Calculated properties

compound	symmetry	case	functional	frequency of the lowest Γ-point optical mode (negative values denote imaginary frequencies) [cm-1]
Zr$_2$CuAs$_4$	P$\bar{4}$m2, #115	under biaxial strain of -0.75% in the (001) plane	r2SCAN	79.57